{"compound": "pyrochlore Gd2O7Ru2", "system": "(1 1 0) slab, terminated by half a plane of GdRu, with 2 O beneath", "method": "r2SCAN meta-GGA", "tensile surface stress averaged over directions [N/m]": 0.1}
{"compound": "BaSi2", "space_group": "P6/mmm", "system": "(10-10) slab, terminated by half a plane of Ba, with Si beneath", "method": "r2SCAN meta-GGA", "tensile surface stress averaged over directions [N/m]": 1.4}
{"compound": "cubic perovskite NbO3Sr", "system": "(1 1 0) slab, terminated by half a plane of O, with SrNbO beneath", "method": "r2SCAN meta-GGA", "tensile surface stress averaged over directions [N/m]": 1.4}
{"compound": "Heusler InMgNi2", "system": "(1 1 1) slab, terminated by half a plane of Mg, with Ni beneath", "method": "r2SCAN meta-GGA", "tensile surface stress averaged over directions [N/m]": 0.9}
{"compound": "O8RhSr4Ta", "space_group": "Cmmm", "system": "(0 1 0) slab, terminated by 2 O, with 2 Sr beneath", "method": "r2SCAN meta-GGA", "tensile surface stress averaged over directions [N/m]": 1.7}
{"compound": "ordered RhIn0.75Ga0.25", "space_group": "P4/mmm", "system": "(1 0 0) slab, terminated by half a plane of Rh, with In3Ga beneath", "method": "r2SCAN meta-GGA", "tensile surface stress averaged over directions [N/m]": 1.1}
{"compound": "Mg2GaVN4", "space_group": "Pmn21", "system": "(110) surface, ending in Ga over N", "method": "r2SCAN meta-GGA", "tensile surface stress averaged over directions [N/m]": -0.4}
{"compound": "GaHfNi2", "space_group": "Fm-3m", "system": "(1 1 1) slab, terminated by half a plane of Ga, with Ni beneath", "method": "r2SCAN meta-GGA", "tensile surface stress averaged over directions [N/m]": 1.5}